Computed values

Compound	Symmetry	Functional	Formation energy from the elements [eV per atom]
GeCO4	I-4	GGA-PBEsol	-1.4
Ni3CdZn2Al12	P4/mmm	GGA-PBEsol	-0.2
Cs2RbSb2Cl9	P-3m1	r2SCAN+rVV10	-1.7
CoNi14Rh	Amm2	r²SCAN	0.0